DFT results

With DFT (PBE), we obtain for rhombohedral RbK3SeTe4 (R3m) a conventional cell volume (hexagonal axes, 27 atoms) of 1180 Å³ and a volume per atom of 43.71 Å³.
Calculations on Hf3SnO8 (P-43m) with PET-OMAD-S (machine-learned potential) yield a unit cell volume (12 atoms) of 130.9 Å³ and a volume per atom of 10.91 Å³.